Simulation summary

YMnPtP2 [I-4m2] / r2SCAN meta-GGA / electronic density of states near the Fermi level (within about 0.2 eV) 0.446 states/eV per atom
K4BaV2S8 [Ibam] / r2SCAN+rVV10 / vibrational contribution to the free energy at 50 K 34 meV atom⁻¹ / vibrational contribution to the free energy at 100 K 29 meV atom⁻¹ / vibrational contribution to the free energy at 200 K 8 meV atom⁻¹ / vibrational contribution to the free energy at 298 K -23 meV atom⁻¹ / vibrational contribution to the free energy at 600 K -162 meV atom⁻¹ / vibrational contribution to the free energy at 1000 K -404 meV atom⁻¹
Zn2SiO4-III, missing oxygen atom, Wyckoff 4c, x = 0.39, y = 0.25, z = 0.86, in the chemical potential limit that most favors the defect / r2SCAN with HSE06 band edges (remark: further charges may be stable) / E_f(q = +2, E_F = E_VBM) -2.43 eV / E_f(q = +1, E_F = E_VBM) 0.19 eV / E_f(q = 0, E_F = E_VBM) 1.93 eV
Sm3InS6 [Cmc21] / HSE06 hybrid DFT (remark: 4f levels left out) / theoretical electronic band gap 3.01 eV
Ba2TeS4 [P21/m] / r2SCAN+rVV10 / closest Te–S contact distance 2.35 Å / closest Ba–S contact distance 3.12 Å
W6Cu7 [R-3m] / r2SCAN meta-GGA / bulk modulus 259 GPa
NdScSi(0 0 1) surface [I4/mmm] / r2SCAN meta-GGA / workfunction 2.43 eV
Sr3Mn2NbO9 [P-3m1] / r2SCAN+U / mean Bader charge on strontium atoms 1.63 e / mean Bader charge on manganese atoms 1.94 e / mean Bader charge on niobium atoms 2.82 e / mean Bader charge on oxygen atoms -1.29 e
Ca3Y3AgS8 [R-3m], neutral Ca vacancy, 30-atom cell, from the pure elements / MS1 (remark: doubtful: it includes the strain energy of another functional's geometry) / energy of formation 4.01 eV
V3MoMn2 [P4/mmm] / r2SCAN meta-GGA (remark: metallic, and in good metals electrons carry most of the heat) / bulk-to-shear modulus ratio 1.27 / P-wave velocity V_P 5.94 km/s / S-wave velocity V_S 3.69 km/s / mean acoustic wave velocity 4.06 km/s / Debye temperature 506 K / lower limit of lattice thermal conductivity 1.3 W m⁻¹ K⁻¹
perovskite SrSnO3 [Pnma] / r2SCAN with HSE06 band edges / p-type pinning level above the valence band edge 0.82 eV / n-type doping limit (E_CBM − E_F) -1.03 eV
RaNiH6 [R-3m] / r2SCAN meta-GGA / average volume per atom 11.9 Å^3/atom
Ti3VSn2N2 [P3m1] / r2SCAN meta-GGA / net magnetization 0.00 μ_B/atom
BaRh3Sn2 [P6/mmm], -3% (11-20) biaxial strain / SevenNet-0 (machine-learned potential) / total energy per atom referenced to zero strain 19.41 meV atom⁻¹ / direction-averaged in-plane stress σ_ip (positive for tension) -4.902 GPa
Rb3Ce2YSe6 [C2/m] / r2SCAN+rVV10 / E_form -2.02 eV per atom
HfNbAg2Ge4 [Imma] / HSE06 hybrid DFT (remark: doubtful: it includes the strain energy of another functional's geometry) / E_form -0.25 eV per atom